Calculated properties

AgHf4S8 (R-3m) was studied in DFT (r2SCAN), where its minimum Hf–S interatomic distance equals 2.55 angstrom and its minimum Ag–S interatomic distance equals 2.77 angstrom. K2TbErSe4 (P2/m) was studied in r²SCAN+rVV10 (remark: 4f levels left out), where its energy above the ground-state hull equals 0.0 meV/atom and its ρ_calc equals 5.29 g cm⁻³.